{"compound": "monoclinic Mo₂P₄O₁₅", "space_group": "P2₁", "method": "r2SCAN+U", "average volume per atom [Å3/atom]": 13.8}
{"compound": "triclinic C₁₄H₁₁NO₂", "space_group": "P1̄", "method": "r2SCAN+rVV10", "ΔEf [eV atom⁻¹]": -0.16}
{"compound": "orthorhombic NbVO₅", "space_group": "Ama2", "system": "ε_biax = +3.6% in the (001) plane", "method": "DFT-PBEsol", "ε(0)": 12.6}
{"compound": "monoclinic Ag₂ZnSnTe₃S", "space_group": "Cm", "system": "(110) face, terminated by half a layer of Te over Zn and, on the other side, terminated by half a layer of Te over Ag", "method": "r2SCAN+rVV10", "average surface energy of the two slab faces [J m-2]": 0.51, "mean tensile surface stress averaged over in-plane directions [N/m]": 0.5}
{"compound": "TiWN2", "space_group": "P4/mmm", "system": "(100) surface, ending in half a plane of WN over TiN", "method": "DFT-r2SCAN", "mean tensile surface stress (τ11 + τ22)/2 [N/m]": 4.3}
{"compound": "Fe3Al13", "space_group": "R3c", "system": "(11-20) surface, ending in 2 Al over Fe and, on the other side, ending in 4 Al over 2 Al", "method": "DFT-r2SCAN", "average surface energy of the two slab faces [J m-2]": 1.62, "mean tensile surface stress averaged over in-plane directions [N/m]": 2.7}
{"compound": "glassy Zr₀.₃₆La₀.₂₆Nb₀.₂₃Y₀.₁₅O₁.₉₁", "method": "r2SCAN+rVV10", "remark": "a learned potential made the glass", "Cahill minimum lattice thermal conductivity at 300 K [W/(m·K)]": 0.93, "high-temperature minimum thermal conductivity (Cahill model) [W/(m·K)]": 1.1, "P-wave velocity VP [km s⁻¹]": 5.43, "transverse speed of sound [km s⁻¹]": 2.73}
{"compound": "monoclinic Cu₂SiS₃ (010) on a rock-salt NaI (110) substrate", "method": "r2SCAN+rVV10", "work of separation [J m-2]": 0.290, "minimum atom–atom distance between film and substrate [Å]": 2.68, "interface dipole [eV]": 1.46}
{"compound": "orthorhombic K₅CrO₄F₂", "space_group": "Amm2", "method": "r2SCAN+U", "μ0M [T]": 0.052}
{"compound": "monoclinic ZnAl₆Si₂", "space_group": "C2/m", "system": "(010) face", "method": "r2SCAN+rVV10", "γ_surf [J m-2]": 1.03}
{"compound": "cubic VMnRuIr", "space_group": "F4̄3m", "method": "r2SCAN + spin-orbit coupling", "V orbital moment for magnetization along [1 1̄ 1] [Bohr magnetons]": 0.008}
{"compound": "monoclinic plumbic oxide (PbO₂)", "space_group": "P2₁/m", "method": "r2SCAN+rVV10", "hole DOS effective mass [m₀]": 5.7, "effective DOS Nv (T = 300 K) [cm^-3]": 3.4e+20, "ΔE to next VB (same spin) [eV]": 0.20}
{"compound": "NiSi on Si (111), with segregated H", "method": "r2SCAN with HSE06 band edges", "remark": "this method failed its lab check", "n-type barrier height [eV]": 0.56, "p-type barrier height [eV]": 0.56}
{"compound": "2L-LiOH", "method": "r2SCAN+rVV10", "work of separation [J m-2]": 0.303, "interlayer shear stiffness [GPa/nm]": 6.0, "vertical gap between the layers' outermost atomic centres [Å]": 0.581}
{"compound": "MnGaAl3", "space_group": "Imma", "method": "DFT-r2SCAN", "average QTAIM atomic volume of Mn [Å3]": 18.9, "average QTAIM atomic volume of Ga [Å3]": 19.5, "average QTAIM atomic volume of Al [Å3]": 12.7}
{"compound": "orthorhombic CoPt₂", "space_group": "Pnma", "method": "DFT-r2SCAN", "m(Co) [Bohr magnetons]": 2.27}